Computed values

Compound; Space group; Theory; Remark; Result
TiNaCsO3; Cmcm, orthorhombic; r²SCAN; -; highest polar longitudinal frequency 847 cm-1
BiAs7O12; P1, triclinic; SevenNet-l3i5+D3(BJ) (machine-learned potential); without LO-TO splitting; highest zone-center phonon 741 cm-1